TaFe2Te3 (space group P21/m), 300 K / r²SCAN+rVV10 / median MFP of heat-carrying phonons: 46 nm / median vg (heat carriers): 1.6 km s⁻¹ / median phonon lifetime (heat-carrying modes): 26 ps
double perovskite NbAlCa2O6, 600 K / r2SCAN meta-GGA / median MFP of heat-carrying phonons: 14 nm / median vg (heat carriers): 4.1 km s⁻¹ / median phonon lifetime (heat-carrying modes): 2.7 ps
pyrite-type RuS2 (space group Pa-3), at 300 K / r2SCAN meta-GGA / median MFP of heat-carrying phonons: 100 nm / median vg (heat carriers): 4.1 km s⁻¹ / median phonon lifetime (heat-carrying modes): 23 ps
Pr2SiO4(CN2) (space group P-1), at 300 K / r2SCAN meta-GGA / median MFP of heat-carrying phonons: 16 nm / median vg (heat carriers): 2.8 km s⁻¹ / median phonon lifetime (heat-carrying modes): 5.3 ps
MgTe (space group P63/m), at 300 K / r²SCAN+rVV10 / median MFP of heat-carrying phonons: 30 nm / median vg (heat carriers): 1.4 km s⁻¹ / median phonon lifetime (heat-carrying modes): 19 ps
CuCrP2S6 (space group P21/c), at 600 K / r²SCAN+rVV10 / median MFP of heat-carrying phonons: 26 nm / median vg (heat carriers): 2.9 km s⁻¹ / median phonon lifetime (heat-carrying modes): 8.7 ps
Ti3Si (space group P42/n), 600 K / r2SCAN meta-GGA / median MFP of heat-carrying phonons: 32 nm / median vg (heat carriers): 3.6 km s⁻¹ / median phonon lifetime (heat-carrying modes): 8.3 ps
GaMnCe3S7 (space group P63), 300 K / r2SCAN meta-GGA / median MFP of heat-carrying phonons: 48 nm / median vg (heat carriers): 2.4 km s⁻¹ / median phonon lifetime (heat-carrying modes): 15 ps
MoAl2Sr3O9 (space group P-3m1), 300 K / r2SCAN meta-GGA / median MFP of heat-carrying phonons: 17 nm / median vg (heat carriers): 3.8 km s⁻¹ / median phonon lifetime (heat-carrying modes): 5.6 ps
LaZn2PN4 (space group I-42m), at 300 K / r2SCAN meta-GGA / median MFP of heat-carrying phonons: 67 nm / median vg (heat carriers): 3.4 km s⁻¹ / median phonon lifetime (heat-carrying modes): 17 ps
SrAl2O4 (space group P21), at 300 K / r2SCAN meta-GGA / median MFP of heat-carrying phonons: 30 nm / median vg (heat carriers): 3.1 km s⁻¹ / median phonon lifetime (heat-carrying modes): 9.6 ps
BiNa3O4 (space group P2/c), 600 K / r2SCAN meta-GGA / median MFP of heat-carrying phonons: 9.7 nm / median vg (heat carriers): 2.7 km s⁻¹ / median phonon lifetime (heat-carrying modes): 3.5 ps
Cr2Sr5N6 (space group C2/c), 300 K / r2SCAN meta-GGA / median MFP of heat-carrying phonons: 5.0 nm / median vg (heat carriers): 1.8 km s⁻¹ / median phonon lifetime (heat-carrying modes): 3.3 ps
Ca4Mn2O7 (space group Cmce), at 300 K / r²SCAN+U / median MFP of heat-carrying phonons: 24 nm / median vg (heat carriers): 4.1 km s⁻¹ / median phonon lifetime (heat-carrying modes): 5.4 ps
Y3RbF10 (space group Fm-3m), 600 K / r2SCAN meta-GGA / median MFP of heat-carrying phonons: 18 nm / median vg (heat carriers): 2.7 km s⁻¹ / median phonon lifetime (heat-carrying modes): 4.6 ps
AuLa4LiO8 (space group Cmmm), 300 K / r2SCAN meta-GGA / median MFP of heat-carrying phonons: 20 nm / median vg (heat carriers): 2.9 km s⁻¹ / median phonon lifetime (heat-carrying modes): 7.2 ps
Al2Ga2GeO8 (space group C2/m), 600 K / r2SCAN meta-GGA / median MFP of heat-carrying phonons: 23 nm / median vg (heat carriers): 4.1 km s⁻¹ / median phonon lifetime (heat-carrying modes): 4.9 ps
CuAu-ordered Ga0.5Al0.5N, 300 K / r2SCAN meta-GGA / median MFP of heat-carrying phonons: 330 nm / median vg (heat carriers): 5.1 km s⁻¹ / median phonon lifetime (heat-carrying modes): 65 ps
Na2ZrGe2O7 (space group P-1), at 300 K / r2SCAN meta-GGA / median MFP of heat-carrying phonons: 4.6 nm / median vg (heat carriers): 2.4 km s⁻¹ / median phonon lifetime (heat-carrying modes): 1.9 ps
TaScP (space group Pnma), 600 K / r2SCAN meta-GGA / median MFP of heat-carrying phonons: 39 nm / median vg (heat carriers): 3.1 km s⁻¹ / median phonon lifetime (heat-carrying modes): 10 ps